Calculated properties

At the HSE06 level, CsPbPS<sub>4</sub> [Pnma, #62] shows a calculated least direct gap of 3.28 eV, a calculated band gap with spin-orbit coupling of 2.95 eV and a calculated least direct gap with spin-orbit coupling of 3.00 eV. At the HSE06 level, Ag2CrF8 [P21/c] shows a calculated least direct gap of 2.61 eV. At the HSE06 level, RbTl<sub>2</sub>Sn<sub>2</sub>Cl<sub>7</sub> [Imm2, #44] shows a calculated least direct gap of 2.89 eV, a calculated band gap with spin-orbit coupling of 2.68 eV and a calculated least direct gap with spin-orbit coupling of 2.72 eV. According to HSE06, NaGaNpO<sub>5</sub> [C2/c, #15] has a calculated least direct gap of 3.66 eV.